Crystal	Space group	Functional	Result
RbAcMo2O8	#126	r²SCAN	field gradient Vzz (Rb) 3.96 ×10²¹ V/m²; field gradient's asymmetry (Rb) 0.00; quadrupole coupling size (Rb) 12.8 MHz; highest NQR line (Rb) 6.40 MHz; field gradient Vzz (Ac) 17.3 ×10²¹ V/m²; field gradient's asymmetry (Ac) 0.00
Sr2PdPt4Si3	#115	r²SCAN	field gradient Vzz (Sr) 2.56 ×10²¹ V/m²; field gradient's asymmetry (Sr) 0.08; quadrupole coupling size (Sr) 18.9 MHz; highest NQR line (Sr) 3.15 MHz; field gradient's asymmetry (Pd) 0.00